First-principles data

Ca2PdCuP2 (space group P-6m2, hexagonal), +1% (0001) biaxial strain by DFT-LDA => density of states within about 0.2 eV of the Fermi energy 0.289 states/eV per atom, ΔE vs. the undeformed cell 3.068 meV atom⁻¹, average in-plane stress (tensile positive) 2.584 GPa
C12H9MnO3S (space group P21/m) by r²SCAN+rVV10 => electron DOS effective mass 2.7 m_e, Nc at 300 K 1.1e+20 cm⁻³, ΔE to next CB 0.24 eV, effective mass of holes 3.6 m_e, hole DOS effective mass 3.6 m_e, VB effective density of states at 300 K 1.7e+20 cm⁻³
Rb2NiF5 (space group P4/mmm, tetragonal) by r²SCAN+U => shear modulus of elasticity 16 GPa, tensile modulus 41 GPa
SrCa (space group P4/mmm, tetragonal) by r2SCAN meta-GGA => interband ε2 at 3 eV 1.8, interband ε2 at 5 eV 2.1
barium sulfite (space group Pm, monoclinic) by r2SCAN meta-GGA => distance between the nearest sulfur and oxygen atoms 1.54 Å, distance between the nearest barium and oxygen atoms 2.78 Å
Al5P3S3 (space group Pmm2, orthorhombic) by r2SCAN meta-GGA => mh* (∥ a) 0.52 m_e, mh* along c 14 m_e
Zn3Ga3Sn (space group P6_3/mmc, hexagonal) by r2SCAN meta-GGA => orbital-resolved DOS at EF for Zn 3d (eV⁻¹ per Zn atom) 0.011, orbital-resolved DOS at EF for Ga 4s (eV⁻¹ per Ga atom) 0.079, orbital-resolved DOS at EF for Ga 4p (eV⁻¹ per Ga atom) 0.34, orbital-resolved DOS at EF for Sn 5s (eV⁻¹ per Sn atom) 0.069, orbital-resolved DOS at EF for Sn 5p (eV⁻¹ per Sn atom) 0.45
SmCoC2 (space group Amm2, orthorhombic) by r2SCAN meta-GGA => Drude plasma frequency in the a direction 2.2 eV, b-axis plasma energy 2.0 eV, c-axis plasma frequency 2.1 eV
ZrRuIrZn (space group Pmmm, orthorhombic) by r2SCAN meta-GGA => electronic density of states N(EF) with SO coupling 0.59 per eV per atom, cohesive energy with SOC 5.43 eV per atom
tetragonal lanthanum oxyfluoride, temperature: 600 K by r2SCAN meta-GGA => lattice thermal conductivity κL 3.5 W/m·K, lattice thermal conductivity κ_pure of isotopically pure material 3.5 W/m·K, lattice thermal conductivity κL for 100 nm grains 2.9 W/m·K, thermal diffusivity due to phonons 1.4 mm²/s, constant-volume volumetric heat capacity ρc_v 2.47 MJ/(m³ K), heat-capacity-weighted phonon–phonon linewidth in per cent of frequency 5.5
non-crystalline S67Ge33 by r²SCAN+rVV10 (remark: a learned potential made the glass) => harmonic vibrational heat capacity per unit mass at 100 K 0.274 J/g·K, harmonic vibrational heat capacity per unit mass at 150 K 0.364 J/g·K, harmonic vibrational heat capacity per unit mass at 200 K 0.423 J/g·K, harmonic vibrational heat capacity per unit mass at 250 K 0.459 J/g·K, harmonic vibrational heat capacity per unit mass at 300 K 0.483 J/g·K, harmonic vibrational heat capacity per unit mass at 400 K 0.509 J/g·K
Ba2SrCaCu (space group P4/mmm, tetragonal) by r2SCAN meta-GGA => reflectance at 450 nm 41 %, reflectance at 550 nm 59 %, reflectance at 633 nm 68 %, reflectance at 650 nm 68 %
Ca2CuZn4Si3 (space group P-4m2) by r2SCAN meta-GGA => tensile modulus 101 GPa, Poisson coefficient 0.29, mass density 4.67 g/cm^3, bulk modulus (K) 79.3 GPa
Cu3Cd6In3Sn2S14 (space group P1, triclinic) by r²SCAN+rVV10 => mean atomic volume 24 Å^3/atom
Co8Rh15MoS32 (space group R-3m) by r2SCAN meta-GGA => formation energy -0.6 eV per atom
Fm-3m SrO(100) on I-42d CuBS2(101) by r²SCAN+rVV10 => work of separation (WoS) 0.943 J m⁻², minimum distance across the interface d_min 1.91 Å, interfacial dipole -1.99 eV